According to PET-OMat-S (machine-learned potential), F6 Rh1 Sb1 (R-3) has a volume of the unit cell (hexagonal axes, 24 atoms) of 393.7 Å³.
According to r²SCAN, Ca1 Cu1 Sn1 (P-62m) has a volume of the unit cell of 195.1 Å³ and a number of formula units Z of 3.
At the r²SCAN level, Cs4 O5 Pa1 (P-1) shows a volume of the unit cell (20 atoms) of 478.4 Å³.
At the HSE06 level, Cd2InVAs4 (I-4) shows a volume of the unit cell of 421.3 Å³ and a number of formula units Z of 2.
At the r2SCAN+D3(BJ) level, S2 Se2 Sn1 Zr1 (C2/m) shows a volume of the unit cell (Z = 2) of 297.5 Å³.
At the r2SCAN+D3(BJ) level, Br6 Pb1 Zr1 (P312) shows a volume of the unit cell (Z = 1) of 280.8 Å³.
According to r2SCAN+D3(BJ), AlPSiS (P3m1) has a volume of the unit cell (4 atoms) of 84.50 Å³.
According to r²SCAN, scandium monosilicide (Pnma) has a volume of the unit cell of 144.5 Å³ and a number of formula units Z of 4.
According to Stillinger-Weber (force field), Cd3 Hg1 Te4 (Amm2) has a volume of the unit cell of 587.1 Å³ and a number of formula units Z of 2.
According to HSE06, Rb5Ti4O6F9 (C2/c) has a volume of the unit cell of 1427 Å³, a number of atoms in the cell of 96 and a volume per atom of 14.86 Å³.
According to r²SCAN, ordered PbS0.75Se0.25 (Pmmn) has a volume of the unit cell (16 atoms) of 437.8 Å³.
At the PBE+D3(BJ) level, 1T-Nb2CS2 shows a volume of the unit cell of 76.75 Å³ and a number of formula units Z of 1.
At the PBEsol level, C3 Si2 Zr1 (P3m1) shows a volume of the unit cell of 146.8 Å³, a number of formula units Z of 2 and a volume per atom of 12.23 Å³.
According to r²SCAN, PdHgPb (I4/mmm) has a volume of the unit cell of 286.1 Å³ and a number of formula units Z of 4.
According to r²SCAN, Mo2N (C2/m) has a volume of the unit cell (36 atoms) of 432.0 Å³.
According to r2SCAN+rVV10, F9 O1 P1 (P6_3) has a volume of the unit cell of 260.7 Å³ and a number of atoms in the cell of 22.
At the MACE-MPA-0 (machine-learned potential) level, As3 La3 S1 Sr1 (P-6m2) shows a volume of the unit cell (Z = 1) of 269.2 Å³ and a volume per atom of 33.65 Å³.
At the PBEsol level, Al5 As3 In2 N4 (Cm) shows a volume of the unit cell of 447.3 Å³ and a number of atoms in the cell of 28.
At the PBEsol level, Ge1 O6 Pb1 Te1 (P312) shows a volume of the unit cell (9 atoms) of 123.5 Å³.
At the r2SCAN+rVV10 level, Ho1 K2 Sc1 Te4 (P2/m) shows a volume of the unit cell (8 atoms) of 266.2 Å³ and a volume per atom of 33.27 Å³.
According to N12, Cs2CaCdBi2 (P-4m2) has a volume of the unit cell (6 atoms) of 249.1 Å³.
According to r²SCAN, Ga2RuO6 (P21/c) has a volume of the unit cell (36 atoms) of 376.9 Å³.
According to r²SCAN, Ga5 Ge1 Ti2 (P-4m2) has a volume of the unit cell of 123.4 Å³ and a number of formula units Z of 1.
According to r2SCAN+D3(BJ)-ATM, Al2 In4 Sr3 (C2/m) has a volume of the unit cell of 516.1 Å³, a number of atoms in the cell of 18 and a volume per atom of 28.67 Å³.